Computed values

crystal & symmetry & system & functional & free-to-bound emission linewidth at 300 K (electron capture in charge state +2) [eV] \\
\hline
CdGaPS & R3m & sulfur vacancy (VS) & r2SCAN with HSE06 band edges & 0.50 \\